Computed values

- Li3Ga2AlS3O3 (P1): PBE+D3(BJ) (remark: doubtful: it includes the strain energy of another functional's geometry) energy of mixing from Li3Ga2AlO6 and Li3Ga2AlS6 in the C2/m structure 87.32 meV/atom